DFT-r2SCAN predicts that Cs2ZrF6 (Fm-3m) has a volume of the conventional unit cell of 788.4 Å³ and a number of atoms in the cell of 36. DFT-HSE06 predicts that stannite Cu2CdGeSe4 (I-42m) has a volume of the conventional unit cell of 374.1 Å³ and a number of atoms in the cell of 16. DFT-r2SCAN predicts that TiSiC2 (P3m1) has a volume of the conventional unit cell of 93.76 Å³ and a number of atoms in the cell of 8. r2SCAN+rVV10 predicts that CrSiN2 (I-42d) has a volume of the conventional unit cell of 165.8 Å³ and a number of atoms in the cell of 16. SevenNet-l3i5 (machine-learned potential) predicts that Sc2Si (P63/mmc) has a volume of the conventional unit cell (6 atoms) of 113.8 Å³. MACE-MPA-0 (machine-learned potential) gives EuF3 (P6_3/m) a volume of the conventional unit cell (8 atoms) of 118.2 Å³. r2SCAN+rVV10 gives Tl2GeS4 (P2_1/c) a volume of the conventional unit cell of 741.2 Å³ and a number of atoms in the cell of 28. DFT-HSE06 gives IrTaO4 (I4_1md) a volume of the conventional unit cell (Z = 4) of 270.6 Å³. DFT-PBEsol gives Ni2GeTi (Pmmn) a volume of the conventional unit cell of 99.21 Å³ and a number of formula units Z of 2. DFT-PBEsol gives K2Ni3Se4 (Fddd) a volume of the conventional unit cell of 1615 Å³ and a number of formula units Z of 8. MACE-MPA-0 (machine-learned potential) gives Ta2CoRu5 (I4/mmm) a volume of the conventional unit cell (16 atoms) of 232.3 Å³. DFT-r2SCAN predicts that Zn2HfO4 (Pbam) has a volume of the conventional unit cell of 163.4 Å³ and a number of atoms in the cell of 14. DFT (LDA) predicts that Ta (Fd-3m) has a volume of the conventional unit cell (24 atoms) of 427.6 Å³ and a volume per atom of 17.82 Å³. DFT-PBE gives LiY2F7 (P4/mbm) a volume of the conventional unit cell of 332.2 Å³ and a number of atoms in the cell of 20. DFT-PBEsol predicts that Ga5AsSb4 (I-4) has a volume of the conventional unit cell of 545.2 Å³, a number of formula units Z of 2 and a volume per atom of 27.26 Å³. r2SCAN+U+rVV10 predicts that AgFeCl6 (P-1) has a volume of the conventional unit cell of 385.1 Å³ and a number of formula units Z of 2. DFT-PBEsol predicts that CsLiSe (Cmcm) has a volume of the conventional unit cell (Z = 4) of 450.6 Å³. DFT-r2SCAN predicts that PtGeSe (Pca2_1) has a volume of the conventional unit cell (Z = 4) of 222.8 Å³. DFT-PBEsol gives Sc2CoAg (P4/mmm) a volume of the conventional unit cell (Z = 1) of 67.88 Å³. LAK predicts that AuIrO2 (P6_3/mmc) has a volume of the conventional unit cell (8 atoms) of 111.6 Å³ and a volume per atom of 13.95 Å³. DFT (LDA) gives In5Ga3Te8 (Pm) a volume of the conventional unit cell of 436.9 Å³ and a number of formula units Z of 1. DFT-HSE06 predicts that NiRhAl2 (Fm-3m) has a volume of the conventional unit cell of 200.9 Å³ and a number of formula units Z of 4. DFT-r2SCAN gives AmGeO (R-3m) a volume of the conventional unit cell (hexagonal axes) of 338.6 Å³, a number of formula units Z of 6 and a volume per atom of 18.81 Å³. DFT-r2SCAN predicts that LaRh4In4 (I4/mmm) has a volume of the conventional unit cell of 351.0 Å³ and a number of atoms in the cell of 18.